Calculated properties

| compound | space group | case | functional | remark | result |
|---|---|---|---|---|---|
| CrF5 (chromium(V) fluoride) | Pbcm | (010) face, top layer 2 F, then F and Cr | r2SCAN+U+rVV10 | - | site-projected magnetic moment of the outermost Cr atoms 0.83 μ_B |
| Yb2Cr2C3(001) surface | C2/m | top layer Yb, then C | r2SCAN | - | site-projected magnetic moment of the outermost Cr atoms 0.54 μ_B |
| Mn3Ir | P63/mmc | (0001) surface, ending in Mn3Ir over Mn3Ir | r2SCAN | - | site-projected magnetic moment of the outermost Mn atoms 3.99 μ_B |
| Tb7FeI12(10-10) surface | R-3 | top layer I, then I, I, Tb, I, Tb, I, I, Tb and TbFe | r2SCAN+rVV10 | 4f moments left out | site-projected magnetic moment of the outermost Fe atoms 0.56 μ_B |